HSE06 + spin-orbit coupling predicts that n-type carriers in tetragonal SrGaAlSe4 [P4/nbm, No. 125] has a 600 K Seebeck coefficient when doped to 1e+18 carriers per cubic centimeter of -449 uV/K, a 600 K Seebeck coefficient when doped to 1e+19 carriers per cubic centimeter of -256 uV/K and a 600 K Seebeck coefficient when doped to 1e+20 carriers per cubic centimeter of -105 uV/K.

HSE06 + spin-orbit coupling predicts that n-type carriers in rhombohedral ordered Bi2Te1.5S1.5 [R3m, No. 160] has a 600 K Seebeck coefficient when doped to 1e+20 carriers per cubic centimeter of -77 uV/K.

r2SCAN + spin-orbit coupling predicts that p-type transport in half-Heusler TiPtGe (remark: The undoped crystal's own electrons and holes change the coefficient by 10 μV/K or more up to 10¹⁹ per cm³ at 900 K, and the second set's often at heavier doping and lower temperature too. Those values hang on the gap, and on giving electrons and holes the same relaxation time) has a 600 K Seebeck coefficient when doped to 1e+18 carriers per cubic centimeter of 681 uV/K, a 600 K Seebeck coefficient when doped to 1e+19 carriers per cubic centimeter of 484 uV/K, a 600 K Seebeck coefficient when doped to 1e+20 carriers per cubic centimeter of 289 uV/K and a 600 K Seebeck coefficient when doped to 1e+21 carriers per cubic centimeter of 123 uV/K.

r2SCAN + spin-orbit coupling predicts that electrons in HfO2 [Pca21] has a 600 K Seebeck coefficient when doped to 1e+18 carriers per cubic centimeter of -776 uV/K, a 600 K Seebeck coefficient when doped to 1e+19 carriers per cubic centimeter of -578 uV/K, a 600 K Seebeck coefficient when doped to 1e+20 carriers per cubic centimeter of -380 uV/K and a 600 K Seebeck coefficient when doped to 1e+21 carriers per cubic centimeter of -193 uV/K.

r2SCAN + spin-orbit coupling predicts that holes in Nb3S5 [P1] (remark: The undoped crystal's own electrons and holes change the coefficient by 10 μV/K or more up to 10²⁰ per cm³ at 300 K, up to 10²⁰ at 600 K and up to 10²¹ at 900 K, and the second set's often at heavier doping and lower temperature too. Those values hang on the overlap, and on giving electrons and holes the same relaxation time. r2SCAN can close a real gap. HSE06 gives these bands no gap) has a 600 K Seebeck coefficient when doped to 1e+18 carriers per cubic centimeter of 24 uV/K, a 600 K Seebeck coefficient when doped to 1e+19 carriers per cubic centimeter of 27 uV/K, a 600 K Seebeck coefficient when doped to 1e+20 carriers per cubic centimeter of 56 uV/K and a 600 K Seebeck coefficient when doped to 1e+21 carriers per cubic centimeter of 63 uV/K.

r2SCAN + spin-orbit coupling predicts that electrons in CsSn2Br5 [I4/mcm] has a 600 K Seebeck coefficient when doped to 1e+18 carriers per cubic centimeter of -552 uV/K, a 600 K Seebeck coefficient when doped to 1e+19 carriers per cubic centimeter of -354 uV/K, a 600 K Seebeck coefficient when doped to 1e+20 carriers per cubic centimeter of -162 uV/K and a 600 K Seebeck coefficient when doped to 1e+21 carriers per cubic centimeter of -80 uV/K.

r2SCAN + spin-orbit coupling predicts that holes in CaAgInF6 [P42nm] (remark: The holes are so heavy that they may hop rather than move in bands, which the calculation assumes) has a 600 K Seebeck coefficient when doped to 1e+18 carriers per cubic centimeter of 823 uV/K, a 600 K Seebeck coefficient when doped to 1e+19 carriers per cubic centimeter of 625 uV/K, a 600 K Seebeck coefficient when doped to 1e+20 carriers per cubic centimeter of 426 uV/K and a 600 K Seebeck coefficient when doped to 1e+21 carriers per cubic centimeter of 222 uV/K.

HSE06 + spin-orbit coupling gives electrons in KYHP3O10 [P-1] a 600 K Seebeck coefficient when doped to 1e+18 carriers per cubic centimeter of -503 uV/K, a 600 K Seebeck coefficient when doped to 1e+19 carriers per cubic centimeter of -307 uV/K and a 600 K Seebeck coefficient when doped to 1e+20 carriers per cubic centimeter of -131 uV/K.

r2SCAN + spin-orbit coupling gives p-type transport in orthorhombic TlAlSiO4 [Pnma, No. 62] a 600 K Seebeck coefficient when doped to 1e+18 carriers per cubic centimeter of 821 uV/K, a 600 K Seebeck coefficient when doped to 1e+19 carriers per cubic centimeter of 622 uV/K, a 600 K Seebeck coefficient when doped to 1e+20 carriers per cubic centimeter of 424 uV/K and a 600 K Seebeck coefficient when doped to 1e+21 carriers per cubic centimeter of 226 uV/K.

HSE06 + spin-orbit coupling predicts that p-type transport in tetragonal In2SeS2 [I4_1md, No. 109] has a 600 K Seebeck coefficient when doped to 1e+18 carriers per cubic centimeter of 726 uV/K, a 600 K Seebeck coefficient when doped to 1e+19 carriers per cubic centimeter of 529 uV/K, a 600 K Seebeck coefficient when doped to 1e+20 carriers per cubic centimeter of 335 uV/K and a 600 K Seebeck coefficient when doped to 1e+21 carriers per cubic centimeter of 162 uV/K.

HSE06 + spin-orbit coupling gives n-type carriers in rhombohedral CuSbS3 [R-3, No. 148] a 600 K Seebeck coefficient when doped to 1e+18 carriers per cubic centimeter of -450 uV/K, a 600 K Seebeck coefficient when doped to 1e+19 carriers per cubic centimeter of -272 uV/K, a 600 K Seebeck coefficient when doped to 1e+20 carriers per cubic centimeter of -144 uV/K and a 600 K Seebeck coefficient when doped to 1e+21 carriers per cubic centimeter of -50 uV/K.

HSE06 + spin-orbit coupling gives n-type carriers in trigonal Rb3NaBe2F8 [P-3m1, No. 164] a 600 K Seebeck coefficient when doped to 1e+18 carriers per cubic centimeter of -499 uV/K, a 600 K Seebeck coefficient when doped to 1e+19 carriers per cubic centimeter of -303 uV/K and a 600 K Seebeck coefficient when doped to 1e+20 carriers per cubic centimeter of -128 uV/K.